First-principles data

Calculations on tetragonal Zr<sub>2</sub>RuPd (space group P4/mmm) with r²SCAN yield a bulk modulus K of 168 GPa. Calculations on orthorhombic VNiSi (space group Pnma) with r²SCAN yield a volume of 12.0 A^3/atom. With r²SCAN, we obtain for tetragonal CaPtZnSi<sub>2</sub> (space group I-4m2) a wavelength of the reflectance dip of 670 nm and a reflectance at the local minimum of the reflection spectrum of 35 %. Calculations on Pr4Bi3 (space group I-43d) with r²SCAN+rVV10 (remark: 4f levels left out) yield a calculated E<sub>g</sub> of 0.00 eV. Calculations on Fm-3m Yb(110) on Pm-3m Sr3BiN(110) with r²SCAN+rVV10 (remark: this method failed a lab check: work of separation) yield a work per unit area to separate the interface into two free surfaces of 0.74 J/m2. Calculations on orthorhombic ZrTaIr<sub>2</sub> (space group Amm2) with r²SCAN yield a 400–700 nm absorption cross section per volume of a sphere in water in the small-particle limit of 9.9 μm²/μm³ and a 700–1350 nm absorption cross section per volume of a sphere in water in the small-particle limit of 4.2 μm²/μm³. With r²SCAN+rVV10 shifted to the HSE06 gap, we obtain for orthorhombic K<sub>2</sub>Mn<sub>3</sub>Te<sub>4</sub> (space group Ibam) a calculated absorption onset energy minus bandgap of 0.14 eV, an absorption threshold for vertical transitions at α = 10 μm⁻¹ of 3.17 eV, an α at 589 nm (direct transitions only) of 0.00 per μm and a photovoltaic efficiency limit of a 0.5 μm film from direct optical transitions of 7.6 %. Calculations on monoclinic ZnWO<sub>3</sub> (space group C2/m) with r²SCAN+U yield a maximum magnetic moment on an individual atom of 0.59 μ_B and an energy change from FM to the most stable non-FM ordering of -128 meV per magnetic atom. Calculations on rhombohedral TiNb(PO<sub>4</sub>)<sub>3</sub> (titanium niobium phosphate) (space group R3c) with r²SCAN yield a size of the Nb NMR quadrupolar coupling C<sub>Q</sub> of 19.1 MHz, a highest pure quadrupole resonance frequency of niobium of 3.19 MHz, an electric field gradient V<sub>zz</sub> at P of -2.02 ×10²¹ V/m² and a (V<sub>xx</sub> − V<sub>yy</sub>)/V<sub>zz</sub> at the P site of 0.42. Calculations on tetragonal EuMg<sub>2</sub>Ge<sub>2</sub> (space group I4/mmm) with PET-OMat-S (machine-learned potential) (remark: without LO-TO splitting) yield a maximum zone-center phonon frequency (no LO-TO splitting) of 276 cm^-1. Calculations on Hf4MnIn3 (space group P4/mmm) with r²SCAN yield a lightness (L*) of 74, a CIE a* of 1, a colour coordinate b* of 0.00 and a C* (CIELAB color) of 1. With r²SCAN, we obtain for tetragonal Zr<sub>2</sub>Ir (space group I4/mcm) (shear strain of +3% between the [100] and [001] directions) a softest optical mode frequency at q = 0 (negative if unstable) of 82.93 cm^-1. Calculations on Y2HfIr4Ga3 (space group P-4m2) with r²SCAN yield a second-order elastic constant C<sub>11</sub> of 181 GPa, a second-order elastic constant C<sub>12</sub> of 111 GPa, a second-order elastic constant C<sub>13</sub> of 130 GPa, a second-order elastic constant C<sub>33</sub> of 231 GPa and a second-order elastic constant C<sub>66</sub> of 69.6 GPa. With r²SCAN+SOC, we obtain for tetragonal LiTcO<sub>2</sub>F<sub>4</sub> (space group P-42<sub>1</sub>m) a hole-band spin splitting of 2 meV and a spin splitting of the conduction band of 0.00 meV. Calculations on rhombohedral Tl<sub>2</sub>PtU<sub>3</sub>O<sub>12</sub> (space group R-3m) with r²SCAN shifted to the HSE06 gap yield a refractive index for 589 nm light polarised normal to the c axis of 2.23 and a n<sub>c</sub>(589 nm) of 2.34. Calculations on orthorhombic Na<sub>2</sub>POF<sub>5</sub> (space group Imm2) with SevenNet-0 (machine-learned potential) yield an enthalpy of formation of -2.53 eV/atom. With r²SCAN, we obtain for W3Mo (space group I4/mmm) a bulk modulus K of 308 GPa. With r²SCAN, we obtain for tetragonal Zr<sub>3</sub>SiO<sub>8</sub> (space group I-42m) an enthalpy of formation of -3.54 eV/atom. With r²SCAN+rVV10, we obtain for Cd2AlAsS2 (space group R3m) a volume of 24.2 A^3/atom. Calculations on rhombohedral TlAg(BF<sub>4</sub>)<sub>2</sub> (space group R-3) with r²SCAN yield a formation energy relative to the convex hull of 13 meV/atom, a crystal binding energy relative to isolated atoms of 4.69 eV/atom, a mass per unit volume of 4.66 g/cc and a ΔH<sub>f</sub> (incl. SOC) of -2.643 eV/atom. Calculations on the (2 1 1) surface of cubic Ta<sub>3</sub>Al (space group Pm-3n) with r²SCAN (remark: on (211), N next to Al and Ta, H to Ta) yield a r2SCAN dissociative adsorption energy of NH<sub>3</sub> (adjacent fragments) of -2.58 eV. With PET-MAD-S 1.6 (machine-learned potential), we obtain for HfPtAgCu (space group I-4m2) a softest optical mode frequency at q = 0 (negative if unstable) of 108.6 cm^-1. With HSE06, we obtain for Na2SrZnBi2 (space group Pmc21) a calculated E<sub>gap</sub> with SO coupling of 0.00 eV. With r²SCAN with HSE06 band edges, we obtain for Cu substituting for Mg in rhombohedral CsMgH<sub>3</sub> (space group R-3m) (equilibrated with the material's decomposition phases, lattice site 6c (0, 0, 0.38)) (remark: further charges may be stable) a formation energy for E<sub>F</sub> in the middle of the band gap of 2.08 eV.